Simulation summary

Mg7NiO8 (P4/mmm), at 600 K
functional: r2SCAN+U
lattice thermal conductivity κ_L: 16 W/m·K
isotope-pure lattice thermal conductivity (LTC): 16 W/m·K
κ_lat (grain size 100 nm): 9.3 W/m·K
lattice component of thermal diffusivity: 3.9 mm²/s
heat capacity at constant volume (C_v): 4.13 MJ/(m³ K)
specific-heat-weighted anharmonic phonon linewidth in percent of frequency: 2.1

Co3Si2 (R-3m, #166)
functional: r2SCAN meta-GGA
formation energy: -0.26 eV per atom

antifluorite Na2S, copper interstitial defect, at the allowed chemical potentials that minimize its formation energy
functional: r2SCAN with HSE06 band edges
formation energy in the +3 charge state with the Fermi level at the valence band maximum: -0.01 eV
formation energy in the +2 charge state with the Fermi level at the valence band maximum: -0.77 eV
formation energy in the +1 charge state with the Fermi level at the valence band maximum: -0.23 eV
formation energy in the 0 charge state with the Fermi level at the valence band maximum: 3.10 eV
formation energy in the -1 charge state with the Fermi level at the valence band maximum: 6.14 eV

NaF2 (C2/m, #12)
functional: HSE06 hybrid DFT
calculated lowest direct bandgap: 2.293 eV

Ti3Ru2Fe (P4/mmm, #123)
functional: LDA (VWN)
remark: doubtful: the average over energy may be far from the value at the Fermi level itself, and can even change the other way
average DOS within approximately ±0.4 eV of the Fermi level: 0.438 states/eV per atom

Sc4PdPt5 (C2/m, #12)
functional: r2SCAN meta-GGA
ε_2 at 0.5 eV excluding the intraband (Drude) term: 82
ε_2 at 0.75 eV excluding the intraband (Drude) term: 53
ε_2 at 1 eV excluding the intraband (Drude) term: 35
ε_2 at 1.25 eV excluding the intraband (Drude) term: 23
ε_2 at 1.5 eV excluding the intraband (Drude) term: 21
ε_2 at 2 eV excluding the intraband (Drude) term: 20

Mn3Co3Ga2 (010) surface (Pmmm, #47), Co2Ga2-terminated, with Mn3Co beneath
functional: r2SCAN meta-GGA
work function Φ: 4.23 eV

BaSc2(P2O7)2 (P-1, #2), T/K = 600
functional: r2SCAN meta-GGA
phonon frequency at 50% of cumulative κ_lat (grain size 100 nm): 96 cm-1
phonon frequency at 90% of cumulative κ_lat (grain size 100 nm): 505 cm-1

NdHgPO (R-3m, #166)
functional: DFT (PBEsol)
volume per atom: 19.0 Å3/atom

PtAg3, (010)-oriented film, ~8 Å thick ({110} of the parent cubic lattice)
functional: HSE06 hybrid DFT
work function Φ: 4.41 eV

ordered Mg0.125Zn0.875O (Cm, #8), hydrogen interstitial defect
functional: r2SCAN with HSE06 band edges
charge-state transition level (+/0) referenced to the VBM: 2.77 eV
charge-state transition level (+/0) under the CBM: 0.04 eV

ordered MgS0.5Te0.5 (I-42d, #122), at 2 GPa
functional: r2SCAN meta-GGA
minimum optical phonon frequency ω_min at the Γ point (imaginary modes negative): 68.15 cm-1
average lattice thermal conductivity at room temperature: 8.133 W/m·K
in-plane (⊥ c) lattice thermal conductivity at room temperature: 8.238 W/m·K
κ_L,c(300 K): 7.922 W/m·K
isotropic average of the lattice thermal conductivity tensor at room temperature in the absence of isotopic disorder: 8.455 W/m·K

(NH4)4NbW4O15 (P-4, #81)
functional: r2SCAN meta-GGA
formation energy: -1.36 eV per atom

V3OF11 (P-1)
functional: r2SCAN+U+rVV10
density: 3.45 g/cm^3

MoIr3Co2 (C2/m, #12)
functional: MACE-MPA-0 (machine-learned potential)
modulus of rigidity (Hill average): 135.2 GPa
VRH Young's modulus: 347.1 GPa
Poisson's ratio (Hill): 0.284
longitudinal acoustic velocity (polycrystalline average): 5.265 km/s
isotropic aggregate V_S: 2.893 km/s
Debye temperature Θ_D from the average sound velocity: 402.8 K

Mn2ZnC (11-20) surface (R-3m, #166), d_slab = 5.6 Å
functional: HISS
calculated bandgap: 0.00 eV